First-principles data

rhombohedral AgCu4Sr (space group R3m, #160) by DFT (PBEsol) => cell volume V (hexagonal axes, Z = 3) 296.0 Å³
hexagonal C2HfMo (space group P6_3/mmc, #194) by PET-MAD-S 1.6 (machine-learned potential) => volume of the unit cell 88.72 Å³, number of formula units Z 2
monoclinic AlGaN8Sc6 (space group C2, #5) by PET-OMAD-S (machine-learned potential) => unit cell volume 339.4 Å³, number of formula units Z 2
tetragonal BiPTl2 (space group I-42d, #122) by r2SCAN+D3(BJ) => conventional cell volume (Z = 4) 530.4 Å³
ZnGeN2 (space group P3m1) by DFT (PBE) => cell volume (Z = 1) 47.93 Å³
Ni3Sn-type Al3La (space group P6_3/mmc, #194) by r2SCAN meta-GGA => conventional cell volume 179.3 Å³, number of atoms in the cell 8, volume per atom 22.41 Å³
antiperovskite InNSc3 by DFT (PBEsol) => cell volume 86.10 Å³, number of formula units Z 1
tetragonal BiNPr2 (space group P4/nmm, #129) by r2SCAN meta-GGA => unit cell volume 209.0 Å³, number of formula units Z 2
monoclinic NpPdRbSe3 (space group P2_1/m, #11) by r2SCAN+rVV10 => unit cell volume 347.9 Å³, number of atoms in the cell 12
monoclinic LaLi2Se4Y (space group P2/m, #10) by r2SCAN meta-GGA => volume of the conventional unit cell (Z = 1) 197.4 Å³
rock-salt BeO by DFT-LDA => unit cell volume 46.70 Å³, number of formula units Z 4, volume per atom 5.838 Å³
cubic Mg2O4Si (space group Fd-3m, #227) by HSEsol => cell volume V (Z = 8) 514.1 Å³, volume per atom 9.180 Å³